formula; symmetry; case; method; remark; result
Ba3(BO3)P; P63/mmc; O on P's site; HSE06; -; "(+/0) donor level above the valence band 1.37 eV; (+/0) donor level below the conduction band 0.90 eV; (0/−) acceptor level above the valence band 1.97 eV; (0/−) acceptor level below the conduction band 0.29 eV"
NaAgZnF4; Imma; -; r²SCAN; -; "ΔE_hull 48 meV atom⁻¹; atomization energy per atom 3.54 eV per atom; ρ_calc 4.57 g/cm3"
ScAlO₃; P2₁/m; T = 600 K; r²SCAN; -; "median heat-carrier MFP 33 nm; median v_g of heat-carrying phonons 4.7 km/s; median τ_ph (heat carriers) 6.6 ps"
Sr₂Cu₂ZnO₂S₂; I4/mmm; -; r²SCAN; -; "electron polaron coupling constant α 1.08; electron polaron binding energy 40 meV; m*_pol (electron) 0.28 m_0; average LO phonon energy 37 meV"
Sr6Ag2Zn; Fmmm; -; r²SCAN; -; "stiffness coefficient c11 35.7 GPa; stiffness coefficient c12 10.9 GPa; stiffness coefficient c13 16.7 GPa; stiffness coefficient c22 34.2 GPa; stiffness coefficient c23 11.2 GPa; stiffness coefficient c33 35.7 GPa"
TaV5W6; -; (001) film, about 13 Å thick ({110} on the underlying cubic axes); HISS; -; calculated energy band gap 0.00 eV
KMo(SO₄)₂; P3̄; -; r2SCAN+U; -; "Curie transition temperature 5.0 K; T_MFA 10 K; T_CW 10 K; width of the magnon spectrum 2.7 meV"
Ag₅InF₈; C2/m; p-type transport; r2SCAN with spin–orbit coupling; "The undoped crystal's own electrons and holes change the coefficient by 10 μV/K or more up to 10¹⁸ per cm³ at 600 K and up to 10²⁰ at 900 K, and the second set's often at heavier doping and lower temperature too. Those values, of which some even have their sign reversed, hang on the gap, and on giving electrons and holes the same relaxation time. r2SCAN usually makes a gap too narrow. HSE06 gives these bands a gap of 2.23 eV; The holes are so heavy that they may hop rather than move in bands, which the calculation assumes"; "Seebeck coefficient (1e+18 cm⁻³ doping, 900 K) -451 μV/K; Seebeck coefficient (1e+19 cm⁻³ doping, 900 K) -278 μV/K; Seebeck coefficient (1e+20 cm⁻³ doping, 900 K) 425 μV/K; Seebeck coefficient (1e+21 cm⁻³ doping, 900 K) 268 μV/K"